Simulation summary

r2SCAN shifted to the HSE06 gap run on Tl3Mg2CdF9 [P-3m1] finished: refractive index at long wavelengths = 1.77, electronic permittivity = 3.14, refractive index at 589 nm = 1.80, birefringence at long wavelengths = 0.000, birefringence at 589 nm = 0.000, Abbe number = 34
r2SCAN+U shifted to the HSE06 gap run on MoY₃Na₃O₈ [C2/m, no. 12] finished: refractive index at long wavelengths = 1.91, electronic permittivity = 3.63, refractive index at 589 nm = 1.96, birefringence at long wavelengths = 0.164, birefringence at 589 nm = 0.183, onset of direct absorption at 1 per μm = 3.67 eV
r2SCAN+rVV10 shifted to the HSE06 gap run on UAsSe4 [P2/m] finished: refractive index at long wavelengths = 3.29, electronic permittivity = 10.8, refractive index at 589 nm = 4.05, birefringence at long wavelengths = 0.704, birefringence at 589 nm = 1.222, onset of direct absorption at 1 per μm = 1.73 eV
r2SCAN shifted to the HSE06 gap run on Rb₂HgC₂O₆ [C2/m, no. 12] finished: refractive index at long wavelengths = 1.67, electronic permittivity = 2.79, refractive index at 589 nm = 1.70, birefringence at long wavelengths = 0.192, birefringence at 589 nm = 0.223, onset of direct absorption at 1 per μm = 3.27 eV
r2SCAN+U shifted to the HSE06 gap run on Rb₃CeB₂O₆ [P-3m1, no. 164] finished: refractive index at long wavelengths = 1.64, electronic permittivity = 2.69, refractive index at 589 nm = 1.66, birefringence at long wavelengths = 0.042, birefringence at 589 nm = 0.044, Abbe number = 52
r2SCAN+U shifted to the HSE06 gap run on NiCr₃P₄O₁₆ [Pm, no. 6] finished: refractive index at long wavelengths = 2.17, electronic permittivity = 4.69, refractive index at 589 nm = 1.68, birefringence at long wavelengths = 0.300, birefringence at 589 nm = 0.385, onset of direct absorption at 1 per μm = 1.41 eV
r2SCAN+rVV10 shifted to the HSE06 gap run on Al₄CaSe₇ [Pmn2₁, no. 31] finished: refractive index at long wavelengths = 2.28, electronic permittivity = 5.19, refractive index at 589 nm = 2.39, birefringence at long wavelengths = 0.052, birefringence at 589 nm = 0.061, Abbe number = 16
r2SCAN shifted to the HSE06 gap run on Li₂AlO₄B [P2₁/c, no. 14] finished: refractive index at long wavelengths = 1.55, electronic permittivity = 2.41, refractive index at 589 nm = 1.56, birefringence at long wavelengths = 0.053, birefringence at 589 nm = 0.054, Abbe number = 74
r2SCAN+rVV10 shifted to the HSE06 gap run on AlHgCs₂Br₅ [I4mm, no. 107] finished: refractive index at long wavelengths = 1.92, electronic permittivity = 3.68, refractive index at 589 nm = 1.98, birefringence at long wavelengths = 0.019, birefringence at 589 nm = 0.019, Abbe number = 20
r2SCAN+rVV10 shifted to the HSE06 gap run on K₂AtF [P4/nmm, no. 129] finished: refractive index at long wavelengths = 1.72, electronic permittivity = 2.94, refractive index at 589 nm = 1.76, birefringence at long wavelengths = 0.023, birefringence at 589 nm = 0.027, Abbe number = 25
r2SCAN+U+rVV10 shifted to the HSE06 gap run on MnBiCl₆ [C2, no. 5] finished: refractive index at long wavelengths = 2.07, electronic permittivity = 4.29, refractive index at 589 nm = 2.04, birefringence at long wavelengths = 0.159, birefringence at 589 nm = 0.312, onset of direct absorption at 1 per μm = 1.72 eV
r2SCAN shifted to the HSE06 gap run on TlPuV2O8 [C2/m] finished: refractive index at long wavelengths = 2.04, electronic permittivity = 4.14, refractive index at 589 nm = 2.13, birefringence at long wavelengths = 0.070, birefringence at 589 nm = 0.059, onset of direct absorption at 1 per μm = 2.77 eV
r2SCAN+U+rVV10 shifted to the HSE06 gap run on VCdBr₄ [C2/m, no. 12] finished: refractive index at long wavelengths = 1.99, electronic permittivity = 3.98, refractive index at 589 nm = 2.05, birefringence at long wavelengths = 0.077, birefringence at 589 nm = 0.095, Abbe number = 24
r2SCAN+rVV10 shifted to the HSE06 gap run on ScSeI [Pmmn, no. 59] finished: refractive index at long wavelengths = 2.49, electronic permittivity = 6.19, refractive index at 589 nm = 2.76, birefringence at long wavelengths = 0.153, birefringence at 589 nm = 0.255, onset of direct absorption at 1 per μm = 2.59 eV
r2SCAN shifted to the HSE06 gap run on Pt₂KRbO₄ [Amm2, no. 38] finished: refractive index at long wavelengths = 2.89, electronic permittivity = 8.34, birefringence at long wavelengths = 2.567, birefringence at 589 nm = 2.008, onset of direct absorption at 1 per μm = 1.35 eV, calculated onset above band gap = 0.01 eV
r2SCAN shifted to the HSE06 gap run on Nb₂Bi₂BaO₉ [Cmc2₁, no. 36] finished: refractive index at long wavelengths = 2.24, electronic permittivity = 5.04, refractive index at 589 nm = 2.32, birefringence at long wavelengths = 0.003, birefringence at 589 nm = 0.006, Abbe number = 24
r2SCAN+rVV10 shifted to the HSE06 gap run on ordered Cs₀.₇₅K₀.₂₅H [Cmmm, no. 65] finished: refractive index at long wavelengths = 1.68, electronic permittivity = 2.84, refractive index at 589 nm = 1.74, birefringence at long wavelengths = 0.003, birefringence at 589 nm = 0.003, Abbe number = 15
r2SCAN+U shifted to the HSE06 gap run on TiP3O9 [Cc] finished: refractive index at long wavelengths = 1.63, electronic permittivity = 2.66, refractive index at 589 nm = 1.65, birefringence at long wavelengths = 0.021, birefringence at 589 nm = 0.023, Abbe number = 50
r2SCAN shifted to the HSE06 gap run on LaLiOSe [P4/nmm, no. 129] finished: refractive index at long wavelengths = 2.24, electronic permittivity = 5.03, refractive index at 589 nm = 2.34, birefringence at long wavelengths = 0.062, birefringence at 589 nm = 0.070, Abbe number = 19
r2SCAN shifted to the HSE06 gap+SOC run on TlK₂AsBr₆ [R3, no. 146] finished: refractive index at long wavelengths = 2.21, electronic permittivity = 4.86, refractive index at 589 nm = 2.51, birefringence at long wavelengths = 0.023, birefringence at 589 nm = 0.038, onset of direct absorption at 1 per μm = 1.96 eV
r2SCAN+U+rVV10 shifted to the HSE06 gap run on CdNi2Cl6 [P-31m] finished: refractive index at long wavelengths = 1.88, electronic permittivity = 3.54, refractive index at 589 nm = 1.92, birefringence at long wavelengths = 0.062, birefringence at 589 nm = 0.068, Abbe number = 34
r2SCAN+rVV10 shifted to the HSE06 gap run on Mo₃Se₂S₄ [P-6m2, no. 187] finished: refractive index at long wavelengths = 3.49, electronic permittivity = 12.2, refractive index at 589 nm = 4.38, birefringence at long wavelengths = 0.808, birefringence at 589 nm = 1.652, onset of direct absorption at 1 per μm = 1.91 eV
r2SCAN+U shifted to the HSE06 gap run on MoSrF₆ [R-3, no. 148] finished: refractive index at long wavelengths = 1.50, electronic permittivity = 2.26, refractive index at 589 nm = 1.52, birefringence at long wavelengths = 0.017, birefringence at 589 nm = 0.022, onset of direct absorption at 1 per μm = 5.53 eV
r2SCAN+rVV10 shifted to the HSE06 gap run on C11H10O2 [P-1] finished: refractive index at long wavelengths = 1.83, electronic permittivity = 3.35, refractive index at 589 nm = 1.91, birefringence at long wavelengths = 0.570, birefringence at 589 nm = 0.700, Abbe number = 12